According to DFT-PBEsol, InGaSb2 (P3m1) has a unit-cell volume of 379.4 Å³ and a number of atoms in the cell of 12.

At the r2SCAN+rVV10 level, LaThTe (I4/mmm) shows a unit-cell volume of 373.8 Å³ and a number of formula units Z of 4.

According to r2SCAN+U+rVV10, Fr4MnCl6 (P4/m) has a unit-cell volume of 364.1 Å³, a number of atoms in the cell of 11 and a volume per atom of 33.10 Å³.

At the MACE-MPA-0 (machine-learned potential) level, LiAgGeO3 (Pmm2) shows a unit-cell volume (12 atoms) of 165.6 Å³.

According to DFT-PBE, AgO (I41/amd) has a unit-cell volume (Z = 16) of 426.2 Å³.

According to PET-MAD-S 1.6 (machine-learned potential), Pt3AuBi2Sn2 (P3m1) has a unit-cell volume (8 atoms) of 179.3 Å³.

At the vdW-DF-cx level, LiNbCl6 (R-3) shows a unit-cell volume (hexagonal axes) of 545.3 Å³ and a number of formula units Z of 3.

At the DFT-r2SCAN level, LaScNi2 (R-3m) shows a unit-cell volume (hexagonal axes, 12 atoms) of 240.8 Å³.

At the PET-OMat-S (machine-learned potential) level, BaLaAl2Ge2 (P-3m1) shows a unit-cell volume (6 atoms) of 157.1 Å³.

According to r2SCAN+rVV10, K3Sr2US6 (C2/m) has a unit-cell volume of 665.3 Å³ and a number of atoms in the cell of 24.

According to DFT-PBE, HfScN2 (P4/nmm) has a unit-cell volume of 92.75 Å³ and a number of atoms in the cell of 8.

At the vdW-DF3-opt2 level, Rb3SO4F (P-43m) shows a unit-cell volume (Z = 1) of 177.0 Å³.